First-principles data

Formula, Space group, Functional, Remark, Formation energy [eV/atom]
Mg7GeV15O31(OH), P1, r²SCAN+U, -, -2.60
T′-phase Nd2CuO4, -, BLYP, -, -2.66
Ca2In17, R-3m, r2SCAN meta-GGA, -, -0.15
beta-TaNO, P21/c, r²SCAN+D3(BJ)-ATM, doubtful: it includes the strain energy of another functional's geometry, -2.21
AgV2S4, C2/m, r2SCAN meta-GGA, -, -0.91
Y3IrAl3Sn2, P-62m, r2SCAN meta-GGA, -, -0.86
TbMn2Ge2, I4/mmm, r2SCAN meta-GGA, -, -0.60
Cu3VSe2Te2, I-4m2, DFT (PBEsol), -, -0.33
Ca2Al2Se5, P-3m1, PBEsol+D3(BJ), -, -1.34
Co7Ni2Al, P4/mmm, r2SCAN meta-GGA, -, -0.11
K2TlFeF6, P21/c, r²SCAN+U, -, -2.70
Sn4N4At3Br, Fmm2, HSE06+D3(BJ), -, -0.09
InGa3NAs3, P3m1, HSE06 hybrid DFT, doubtful: it includes the strain energy of another functional's geometry, -0.11
Li2PbCdBr6, R3, r²SCAN+rVV10, -, -1.29
Sc4Ir7Ge6, Im-3m, r2SCAN meta-GGA, -, -0.93
MnSi2, I4/mcm, r2SCAN meta-GGA, -, -0.05
Na3Cd3RuO8, R-3m, r2SCAN meta-GGA, -, -1.30
Hf3Zr3RhSb2, P-62m, MS0, -, -0.74
La2MgO4, Pbcm, r2SCAN meta-GGA, -, -3.42
Ba2Rh3Ir2B4, Fmmm, r2SCAN meta-GGA, -, -0.56
Ta2MoCN2, P3m1, r2SCAN meta-GGA, -, -0.89
CoNi3Ge2, P3m1, OFR2, doubtful: it includes the strain energy of another functional's geometry, -0.21
InAl5P6, P3m1, DFT-LDA, doubtful: it includes the strain energy of another functional's geometry, -0.54
Sc2IrPtGa4, Amm2, r2SCAN meta-GGA, -, -0.88
KSi2P3, C2/c, r2SCAN meta-GGA, -, -0.44
Zr2GeSiTe2, P-4m2, r²SCAN+rVV10, -, -0.91
SrNiSi2, R-3m, optB86b-vdW, -, -0.57
SmAuSn, P63mc, r2SCAN meta-GGA, -, -0.94
Li2InNpO6, R3, r2SCAN meta-GGA, -, -2.33
VMoNi6, Pmm2, r2SCAN meta-GGA, -, -0.13
Hg2P3Cl, C2/c, r2SCAN meta-GGA, -, -0.29
Cs3RbAu2Bi2, Pm, r2SCAN meta-GGA, -, -0.55